Calculated properties

CoV2S4 (No. 12) / DFT (r2SCAN) / bulk over shear modulus: 1.44 / longitudinal sound speed: 6.04 km/s / transverse sound speed: 3.63 km/s / mean sound speed: 4.01 km/s / Debye temperature: 472 K / minimum lattice thermal conductivity: 1.2 W/(m K)
Hg3Se2Cl2 (I213) / r²SCAN+rVV10 and r²SCAN / electron Frohlich coupling: 1.75 / electron polaron binding: 31 meV / electron polaron mass: 0.42 m_e / hole Frohlich coupling: 4.93 / hole polaron binding: 91 meV / mean longitudinal polar phonon: 17 meV
PtCo2Pd (No. 99), in the unit cell of FeCo2Pd / AM05+SOC / calculated band gap: 0.00 eV
Y3ScSn2C (Immm) / hybrid DFT (HSE06) / calculated band gap: 0.00 eV
TiTaO4 (No. 14) / r²SCAN+U and HSE06 / strongest infrared line: 324 cm-1 / strongest infrared line's intensity: 1286 km/mol / total infrared intensity: 9438 km/mol / highest polar longitudinal frequency: 821 cm-1
CsTh2Sb3 (P-3m1) / r²SCAN+rVV10 / density: 6.89 g/cm³ / energy above competing phases: 49 meV/atom / cohesive energy: 4.59 eV/atom
L12 PdCu3 (Pm-3m), +2% uniaxial strain along [001], other dimensions held / DFT (PBEsol) / calculated band gap: 0.00 eV; vs experimental value: unstrained PdCu3 (Fm-3m): band gap 0 eV (a metal, no gap)
Pa-3 MgSe2(100) on Pn-3m Ag2O(110), fit 3 / r²SCAN+rVV10 with HSE06 band edges / valence offset (film less substrate): -0.206 eV / conduction offset (film less substrate): 1.43 eV
(NH4)3KCu2Cl8·4H2O (No. 81) / hybrid DFT (HSE06) / sizes of the largest moments within atomic spheres (Cu): 0.74 μB
SrCaSi (No. 189) / DFT (r2SCAN) / quadrupole coupling size (Ca): 1.43 MHz / highest NQR line (Ca): 0.304 MHz
Ca2MoO4 (No. 61), (001) surface, outermost layer O, subsurface Ca, from the bulk band edges / hybrid DFT (HSE06) / surface ionization energy: 2.94 eV
K2MnBr5 (No. 107) / r²SCAN+U+rVV10 / energy above hull: 71 meV/atom / density: 3.35 g/cm³
Ni5O8 (No. 12), (100) surface, outermost layer Ni, subsurface 4 O, from the bulk band edges / hybrid DFT (HSE06) / surface electron affinity: 4.54 eV
GdNi4As2 (No. 136) / DFT (r2SCAN) / volume: 14.0 Å³/atom
BiTaO4 (Pnna), Cr on Ta's site / r²SCAN with HSE06 band edges / unpaired electrons (charge +1): 0.00 / unpaired electrons (charge 0): 1 / unpaired electrons (charge -1): 2 / unpaired electrons (charge -2): 3
SrZr4(PO4)6 (No. 148) / DFT (r2SCAN) / hole Frohlich coupling: 16.3 / mean longitudinal polar phonon: 61 meV
Mo3Co2NiSi3 (No. 156), [1-100] axis strained uniaxially by -2% / DFT (r2SCAN) / mean transverse strain: 0.826 %
LaAgZn3 (Cmcm) / DFT (r2SCAN) / volume: 20.2 Å³/atom
AlTeSe (No. 1) / DFT (PBEsol) / density: 5.354 g/cm³ / mean distance to the nearest neighbour: 2.563 Å / lattice constant a: 3.774 Å / lattice constant b: 5.543 Å / lattice constant c: 7.242 Å / mean distance from the Al site to its 8 nearest neighbours: 2.948 Å
CeCu2Se3 (No. 11) / r²SCAN+rVV10 / mean Bader basin volume (Ce): 19.1 Å³ / mean Bader basin volume (Cu): 14.5 Å³ / mean Bader basin volume (Se): 28.6 Å³
ZnS (No. 186) / DFT (r2SCAN) / largest longitudinal e: 0.16 C/m² / largest longitudinal d: 1.6 pC/N / largest shear d: 2.5 pC/N / size of hydrostatic d: 0.0 pC/N / largest longitudinal g: 20.6 mV m/N / largest thickness coupling k2: 0.2 %
La2Cd2Ge (Cmcm) / DFT (PBEsol) / volume: 27.3 Å³/atom
Mn2TiO6 (No. 162) / r²SCAN+U (remark: without LO-TO splitting) / highest zone-center phonon frequency: 753 cm-1
Au2SeS (Cm) / r²SCAN + SOC (remark: The undoped crystal's own electrons and holes change the coefficient by 10 μV/K or more up to 10¹⁸ per cm³ at 300 K, up to 10¹⁹ at 600 K and up to 10²⁰ at 900 K, and the second set's often at heavier doping and lower temperature too. Those values, of which some even have their sign reversed, hang on the gap, and on giving electrons and holes the same relaxation time. r2SCAN usually makes a gap too narrow. HSE06 gives these bands a gap of 0.55 eV) / undoped conductivity over relaxation time (best conducting, 300 K): 0.052 ×10¹⁸ per Ω m s / undoped conductivity over relaxation time (best conducting, 600 K): 1.4 ×10¹⁸ per Ω m s / undoped conductivity over relaxation time (best conducting, 900 K): 5.1 ×10¹⁸ per Ω m s / undoped conductivity over relaxation time (second, 300 K): 0.042 ×10¹⁸ per Ω m s / undoped conductivity over relaxation time (second, 600 K): 1.2 ×10¹⁸ per Ω m s / undoped conductivity over relaxation time (second, 900 K): 4.5 ×10¹⁸ per Ω m s
RhPdSi2 (No. 26) / DFT (r2SCAN) / mean Bader charge (Rh): -0.85 e / mean Bader charge (Pd): -0.63 e / mean Bader charge (Si): 0.74 e
L12 Pt3In (Pm-3m), -0.8% biaxial strain in the (111) plane / DFT (PBEsol) / lowest optical phonon at the zone centre (negative if imaginary): 103.3 cm⁻¹
Ti2TaGe (P4/mmm), (110) surface, 4.7 Å film / MGGAC / work function: 4.67 eV
Li2Be2S3 (No. 15) / DFT (r2SCAN) / formation energy: -1.29 eV/atom
BiSbTe2S (No. 160) / hybrid DFT (HSE06) / calculated band gap: 0.64 eV
Ta2Cr3Ge (P63/mmc) / DFT (r2SCAN) / states at the Fermi level: 0.31 per eV per atom
TlAgZnF6 (P-31c) / DFT (r2SCAN) / mean electron effective mass: 0.58 m_e
CaMgB14 (No. 74), at 600 kelvin / DFT (r2SCAN) / lattice thermal conductivity: 12 W/(m K) / isotopically pure lattice thermal conductivity: 13 W/(m K) / lattice thermal conductivity in 100 nm grains: 8.5 W/(m K) / lattice thermal diffusivity: 2.9 mm²/s / isochoric heat capacity: 4.14 MJ/(m³ K) / heat capacity weighted anharmonic linewidth percent of frequency: 0.77